1. intermetallic Hf₂TaZn₆ [P6/mmm]: r2SCAN plasma frequency 3.71 eV, rms Fermi velocity 3.88 ×10⁵ m/s, resistivity times mean free path 14.8 ×10⁻¹⁶ Ω m², lowest plasma frequency 3.23 eV, highest plasma frequency 4.51 eV, resistivity times mean free path along best axis 10.3 ×10⁻¹⁶ Ω m²
2. strontium iron hafnium oxide Sr₂FeHfO₆ [Fm-3m]: r2SCAN+U plasma frequency 2.69 eV, rms Fermi velocity 5.25 ×10⁵ m/s, resistivity times mean free path 36.1 ×10⁻¹⁶ Ω m²
3. intermetallic Li₃Au₃In₂ [R3m]: r2SCAN plasma frequency 6.44 eV, rms Fermi velocity 10.2 ×10⁵ m/s, resistivity times mean free path 12.6 ×10⁻¹⁶ Ω m², lowest plasma frequency 5.61 eV, highest plasma frequency 6.82 eV, resistivity times mean free path along best axis 11.4 ×10⁻¹⁶ Ω m²
4. intermetallic MoPt₁₂Cu₃ [P4/mmm]: r2SCAN plasma frequency 3.71 eV, rms Fermi velocity 3.03 ×10⁵ m/s, resistivity times mean free path 11.8 ×10⁻¹⁶ Ω m², lowest plasma frequency 2.94 eV, highest plasma frequency 4.04 eV, resistivity times mean free path along best axis 9.86 ×10⁻¹⁶ Ω m²
5. intermetallic Y₂PdGa [P2₁/m]: r2SCAN plasma frequency 2.83 eV, rms Fermi velocity 3.34 ×10⁵ m/s, resistivity times mean free path 22.2 ×10⁻¹⁶ Ω m², lowest plasma frequency 2.37 eV, highest plasma frequency 3.39 eV, resistivity times mean free path along best axis 16.6 ×10⁻¹⁶ Ω m²
6. samarium cobalt germanide Sm₃Co₂Ge₄ [C2/m]: r2SCAN plasma frequency 2.11 eV, rms Fermi velocity 2.70 ×10⁵ m/s, resistivity times mean free path 32.4 ×10⁻¹⁶ Ω m², lowest plasma frequency 1.59 eV, highest plasma frequency 2.47 eV, resistivity times mean free path along best axis 24.4 ×10⁻¹⁶ Ω m²
7. InTi₄GeC₂ [P-6m2]: r2SCAN plasma frequency 3.62 eV, rms Fermi velocity 4.37 ×10⁵ m/s, resistivity times mean free path 16.7 ×10⁻¹⁶ Ω m², lowest plasma frequency 2.65 eV, highest plasma frequency 4.01 eV, resistivity times mean free path along best axis 13.6 ×10⁻¹⁶ Ω m²
8. ScHfAl [I4mm]: r2SCAN plasma frequency 3.89 eV, rms Fermi velocity 4.14 ×10⁵ m/s, resistivity times mean free path 14.1 ×10⁻¹⁶ Ω m², lowest plasma frequency 2.84 eV, highest plasma frequency 4.32 eV, resistivity times mean free path along best axis 11.8 ×10⁻¹⁶ Ω m²